At the DFT (r2SCAN) level, BiLa12Si6 [Im-3] shows a ρ_calc of 5.82 g cm⁻³.